compound & symmetry & method & result \\
\hline
SrAg2Sn2 & I4/mmm & DFT (r2SCAN) & density 7.00 g/cm^3 \\
MoFe$_{3}$Au$_{3}$ZnSn & P4/nmm & DFT (r2SCAN) & density 11.98 g/cm^3; ΔE vs. competing phases 136 meV/atom; E$_{coh}$ 3.80 eV/atom; electronic density of states at the Fermi level N(E$_{F}$) 0.53 per eV per atom \\
Pd$_{4}$InAl & Pmc2$_{1}$ & r2SCAN+rVV10 & density 10.27 g/cm^3; E$_{coh}$ 4.71 eV/atom; electronic density of states at the Fermi level N(E$_{F}$) 0.397 per eV per atom \\
K$_{5}$Hf$_{3}$Ti$_{4}$Te$_{14}$ & P$\bar{3}$m1 & DFT (r2SCAN) & density 5.54 g/cm^3; ΔE vs. competing phases 36 meV/atom; E$_{coh}$ 3.87 eV/atom; electronic density of states at the Fermi level N(E$_{F}$) 0.37 per eV per atom \\
BiAsSe$_{3}$ & R3m & r2SCAN+rVV10 & density 6.66 g/cm^3; ΔE vs. competing phases 53 meV/atom; E$_{coh}$ 2.98 eV/atom \\
K3PdH3 & P42/mnm & DFT (r2SCAN) & density 2.54 g/cm^3 \\
PdHg$_{6}$ & R$\bar{3}$m & DFT (r2SCAN) & density 10.76 g/cm^3; mean nearest-neighbor separation 2.814 Å; unit cell dimension a 4.515 Å; c-axis length 34.35 Å; mean radius of the first coordination shell around the mercury site 3.590 Å \\
K2Mg2SbBi & P4mm & hybrid DFT (HSE06) & density 3.857 g/cm^3; mean nearest-neighbor separation 3.179 Å; unit cell dimension a 4.856 Å; c-axis length 8.354 Å; average Mg-site bond length (4 nearest neighbors) 2.954 Å \\